non-crystalline In–Ge–Al–Sn–O (23.4 at.% In, 9.4 at.% Ge, 3 at.% Al, 1.9 at.% Sn and 62.3 at.% O) by r²SCAN with HSE06's shift (remark: a learned potential made the glass) → refractive index n at λ = 633 nm 2.004